Calculated properties

K2Fe(AsO4)2 (P-3) by r2SCAN+U → volume 15.6 Å³ per atom
CsNaAuBi (Ama2) by DFT (r2SCAN) → volume 39.1 Å³ per atom
TaMoSi (Ima2) by PET-MAD-S 1.6 (machine-learned potential) → volume 15.2 Å³ per atom
Mg2LaAs2 (P-3m1) by SevenNet-l3i5 (machine-learned potential) → volume 24.7 Å³ per atom